First-principles data

DFT (r2SCAN) predicts that Pd$_2$RhCa$_8$ (space group Cm, no. 8) has an average QTAIM atomic volume of Ca of 20.9 Å³, an average QTAIM atomic volume of Rh of 55.5 Å³ and an average QTAIM atomic volume of Pd of 56.8 Å³.